Simulation summary

r²SCAN predicts that Te substituting for S in Cd2Hg2SSe3 (Pm) (1 in 4) has an a-axis lattice constant of 7.080 angstrom, a cell length b of 4.340 angstrom, a unit cell dimension c of 7.517 angstrom, a mean dopant-site bond length (CN = 4) of 2.808 angstrom and a relative change in volume per atom of 2.018 %.